Calculated properties

## Hf6AlN in R-3
r2SCAN results
lightness (L*): 77
CIELAB a* (+ red, − green): 1
CIELAB b* (+ yellow, − blue): 5
C*: 5